Formula	Symmetry	Case	Theory	Result
Sb<sub>2</sub>SiTe<sub>4</sub>	R-3m, #166	Ag in an interstitial position	the study of a defect (r2SCAN+rVV10, against HSE06's band edges)	defect formation energy at mid-gap under the most favorable growth conditions 0.88 eV; formation energy of the interstitial with the Fermi level at midgap, referenced to the pure element 0.88 eV
chalcopyrite ZnGeSb<sub>2</sub>	I-42d, #122	Cu in an interstitial position	the study of a defect (r2SCAN, against HSE06's band edges)	defect formation energy at mid-gap under the most favorable growth conditions 1.34 eV; formation energy of the interstitial with the Fermi level at midgap, referenced to the pure element 1.34 eV
ordered In<sub>0.875</sub>Al<sub>0.125</sub>Sb	F-43m, #216	Zn in an interstitial position	the study of a defect (r2SCAN+rVV10, against HSE06's band edges)	defect formation energy at mid-gap under the most favorable growth conditions 1.42 eV; formation energy of the interstitial with the Fermi level at midgap, referenced to the pure element 1.42 eV
wurtzite InP	-	Ge dopant on a P site	the study of a defect (r2SCAN, against HSE06's band edges)	defect formation energy at mid-gap under the most favorable growth conditions 0.74 eV
AgPS	Pnma, #62	O in an interstitial position	the study of a defect (r2SCAN, against HSE06's band edges)	defect formation energy at mid-gap under the most favorable growth conditions 0.68 eV; formation energy of the interstitial with the Fermi level at midgap, referenced to the pure element -2.25 eV
La<sub>3</sub>Sc<sub>5</sub>O<sub>12</sub>	Ia-3d, #230	Ag dopant on a Sc site	the study of a defect (r2SCAN, against HSE06's band edges)	defect formation energy at mid-gap under the most favorable growth conditions 0.97 eV
In4Sn3O12	P-1	Cu on In's site	the study of a defect (r2SCAN, against HSE06's band edges)	defect formation energy at mid-gap under the most favorable growth conditions 1.49 eV
Mg3ZnSe4	P-43m	interstitial H	the study of a defect (r2SCAN+rVV10, against HSE06's band edges)	defect formation energy at mid-gap under the most favorable growth conditions 1.84 eV
ordered Cd<sub>0.8</sub>Zn<sub>0.2</sub>Te	R3m, #160	Cd-site vacancy	the study of a defect (r2SCAN+rVV10, against HSE06's band edges, with one trapped carrier's self-interaction removed)	defect formation energy at mid-gap under the most favorable growth conditions 0.90 eV
Zn<sub>5</sub>In<sub>2</sub>Sn<sub>5</sub>N<sub>12</sub>	Cm, #8	O dopant on a N site	the study of a defect (r2SCAN+rVV10, against HSE06's band edges)	defect formation energy at mid-gap under the most favorable growth conditions -1.54 eV
SnTa2O6	C2/c	interstitial Sn	the study of a defect (r2SCAN, against HSE06's band edges)	defect formation energy at mid-gap under the most favorable growth conditions 2.51 eV; formation energy of the interstitial with the Fermi level at midgap, referenced to the pure element 2.51 eV; E<sub>form</sub> (lowest-energy defect site, midgap E<sub>F</sub>, growth conditions favouring the defect) 2.51 eV
ordered MgSe<sub>0.5</sub>S<sub>0.5</sub>	Pmc2<sub>1</sub>, #26	Li dopant on a Mg site	the study of a defect (r2SCAN, against HSE06's band edges, with one trapped carrier's self-interaction removed)	defect formation energy at mid-gap under the most favorable growth conditions 0.34 eV
MgAs<sub>2</sub>	I4<sub>1</sub>22, #98	Sn dopant on an As site	the study of a defect (r2SCAN, against HSE06's band edges)	defect formation energy at mid-gap under the most favorable growth conditions 1.65 eV
PdP<sub>4</sub>F<sub>12</sub>	I-43m, #217	S in an interstitial position	the study of a defect (r2SCAN+rVV10, against HSE06's band edges)	defect formation energy at mid-gap under the most favorable growth conditions 1.28 eV; formation energy of the interstitial with the Fermi level at midgap, referenced to the pure element 0.77 eV
Sc<sub>2</sub>W<sub>3</sub>O<sub>12</sub>	Pbcn, #60	H in an interstitial position	the study of a defect (r2SCAN, against HSE06's band edges)	defect formation energy at mid-gap under the most favorable growth conditions 0.55 eV
Mg8Al11Sn8As27	I-4	Ge on Al's site	the study of a defect (r2SCAN+rVV10, against HSE06's band edges)	defect formation energy at mid-gap under the most favorable growth conditions -0.65 eV